SevenNet-0 (machine-learned potential) predicts that Nb2Ta3V (R-3m) has a volume of the conventional unit cell (hexagonal axes) of 324.5 Å³ and a number of atoms in the cell of 18.